Calculated properties

Q: What does DFT (r2SCAN) give for LiNa₂Sb (space group P6₃/mmc, hexagonal)?
A: The density is 2.82 g/cm³, the energy above competing phases is -4 meV/atom and the cohesive energy is 2.21 eV/atom.

Task: estimate the DFT (r2SCAN) result for K₂ZnC₂O₆ (space group P4̄, tetragonal).
Answer: density 2.18 g/cm³, energy above competing phases 95 meV/atom and cohesive energy 4.89 eV/atom

Task: estimate the DFT (r2SCAN) result for Ni2P2O7 (space group C2/m).
Answer: density 4.21 g/cm³ and cohesive energy 5.25 eV/atom
When it is measured, the density is 4.1698 g/cm³ (β, single crystal, 853 K, X-ray density, high-temperature Weissenberg X-ray).

Q: What does r²SCAN+U give for Bi2CoHfO6 (space group Pc)?
A: The density is 9.36 g/cm³.

Task: estimate the DFT-PBEsol result for AlZrSc₂C₂ (space group P6₃/mmc, hexagonal).
Answer: density 4.07 g/cm³ and states at Fermi level 0.54 per eV per atom

Q: What does r²SCAN+rVV10 give for Os₂Ac₂I (space group P6̄m2, hexagonal)?
A: The density is 10.34 g/cm³, the energy above competing phases is -68 meV/atom, the cohesive energy is 5.89 eV/atom and the states at Fermi level is 0.85 per eV per atom.

Q: What does DFT (r2SCAN) give for Li₂MgC₂O₆ (space group R3̄, rhombohedral)?
A: The density is 2.63 g/cm³, the energy above competing phases is 18 meV/atom and the cohesive energy is 5.47 eV/atom.

Task: estimate the r²SCAN+U result for RbNiF4 (space group P-62m).
Answer: density 4.10 g/cm³ and energy above competing phases 61 meV/atom

Task: estimate the DFT (r2SCAN) result for VFeF₆ (space group R3̄, rhombohedral).
Answer: density 3.62 g/cm³ and cohesive energy 4.75 eV/atom

Task: estimate the r²SCAN+rVV10 result for MnSb₂F₁₂ (space group P1̄, triclinic).
Answer: density 4.39 g/cm³, energy above competing phases -31 meV/atom and cohesive energy 3.92 eV/atom

Q: What does DFT-PBE give for Rb2NiAs2 (space group Cmcm)?
A: The density is 4.18 g/cm³, the energy above competing phases is -27 meV/atom and the cohesive energy is 2.85 eV/atom.

Q: What does r²SCAN+rVV10 give for FeY₂Br₂ (space group P3̄m1, trigonal) (spin-restricted)?
A: The density is 5.12 g/cm³, the cohesive energy is 4.11 eV/atom and the states at Fermi level is 1.216 per eV per atom.